Within r2SCAN+U, Br6 Ce1 Na1 Tl2 (P2₁/c) is found to have a unit cell volume of 694.0 Å³ and a number of atoms in the cell of 20. Cl2 Se1 Zn2 (P3̄m1) was studied in PBEsol+D3, where its unit cell volume (Z = 1) equals 97.18 Å³. Hg1 Te2 Zn1 (P3m1) was studied in SCAN, where its unit cell volume (4 atoms) equals 124.0 Å³. Al7 Cu1 (C2/m) was studied in PET-OMat-S (machine-learned potential), where its unit cell volume (16 atoms) equals 251.7 Å³.